| formula | symmetry | theory | unit-cell volume (12 atoms) [Å³] |
|---|---|---|---|
| Al9Fe2Sr | P6/mmm | r2SCAN | 212.3 |